Task: estimate the PBEsol result for Ga2Te5 [I4/m] (+1.2% uniaxial strain along [001]).
Answer: ΔE vs. the undeformed cell 0.828 meV/atom and longitudinal stress in uniaxial tension (+) or compression (−) 0.730 GPa

Q: What does LDA give for kesterite Cu2ZnGeS4 [I-4] (-3% uniaxial strain along [110], other dimensions held)?
A: The ΔE vs. the undeformed cell is 8.306 meV/atom and the longitudinal stress in uniaxial tension (+) or compression (−) is -4.906 GPa.

Task: estimate the mBEEF result for magnesium phosphide [C2/m, monoclinic] ((001) plane strained biaxially by -2.4%, remaining dimensions unchanged).
Answer: ΔE vs. the undeformed cell 12.27 meV/atom and mean in-plane normal stress in the tension-positive convention -4.329 GPa

Task: estimate the AM05 result for Li2TaNbO6 [Amm2] (+0.5% biaxial strain in the (001) plane).
Answer: ΔE vs. the undeformed cell 0.240 meV/atom and mean in-plane normal stress in the tension-positive convention 0.664 GPa

Q: What does PBEsol give for Ru3OsTe4Se4 [C2/m, monoclinic] (-0.75% axial strain in the [100] direction)?
A: The ΔE vs. the undeformed cell is 0.499 meV/atom and the longitudinal stress in uniaxial tension (+) or compression (−) is -0.990 GPa.

Q: What does PET-OMAD-S (machine-learned potential) give for La2Pt3Hg3 [Amm2, orthorhombic] ((001) plane strained biaxially by -2.4%, remaining dimensions unchanged)?
A: The ΔE vs. the undeformed cell is 18.50 meV/atom and the mean in-plane normal stress in the tension-positive convention is -6.017 GPa.

Q: What does MACE-MPA-0 (machine-learned potential) give for Ti4TaAl5 [P4/mmm, tetragonal] (biaxially strained by -1.6% in the (001) plane)?
A: The ΔE vs. the undeformed cell is 5.125 meV/atom and the mean in-plane normal stress in the tension-positive convention is -3.238 GPa.

Task: estimate the rVV10 result for SnPb2O4 [P1, triclinic] (biaxially strained by +3% in the (001) plane).
Answer: ΔE vs. the undeformed cell 8.485 meV/atom and mean in-plane normal stress in the tension-positive convention 2.469 GPa

Q: What does MACE-MPA-0 (machine-learned potential) give for ZrGeO4 [Cmmm] (-1.5% biaxial strain in the (010) plane)?
A: The ΔE vs. the undeformed cell is 9.585 meV/atom and the mean in-plane normal stress in the tension-positive convention is -9.164 GPa.

Task: estimate the MACE-MPA-0 (machine-learned potential) result for NiIn4Ag [P4/mmm] (+1% biaxial strain in the (001) plane).
Answer: ΔE vs. the undeformed cell 0.911 meV/atom and mean in-plane normal stress in the tension-positive convention 0.674 GPa

Task: estimate the vdW-DF-C09 result for Ba2ZrPbO6 [Fm-3m] (+1% uniaxial strain along [111]).
Answer: ΔE vs. the undeformed cell 0.871 meV/atom and longitudinal stress in uniaxial tension (+) or compression (−) 1.812 GPa

Task: estimate the LDA result for B20 RuGe [P2_13, cubic] (-0.75% axial strain in the [001] direction).
Answer: ΔE vs. the undeformed cell 0.394 meV/atom and longitudinal stress in uniaxial tension (+) or compression (−) -1.209 GPa

Q: What does PBEsol give for scheelite-type yttrium orthovanadate (biaxially strained by -3% in the (100) plane)?
A: The ΔE vs. the undeformed cell is 14.52 meV/atom and the mean in-plane normal stress in the tension-positive convention is -6.661 GPa.

Task: estimate the PBEsol result for KNaPb2Br6 [R3, rhombohedral] (+0.8% axial strain in the [1-100] direction).
Answer: ΔE vs. the undeformed cell 0.085 meV/atom and longitudinal stress in uniaxial tension (+) or compression (−) 0.098 GPa

Q: What does PBEsol give for Ag4Mg5Tl [P4/mmm, tetragonal] (biaxially strained by +4.5% in the (001) plane) (remark: doubtful)?
A: The ΔE vs. the undeformed cell is 15.06 meV/atom.

Task: estimate the MACE-MPA-0 (machine-learned potential) result for Al4B3P3As4 [R3m, rhombohedral] (+1.5% axial strain in the [0001] direction).
Answer: ΔE vs. the undeformed cell 1.596 meV/atom and longitudinal stress in uniaxial tension (+) or compression (−) 1.825 GPa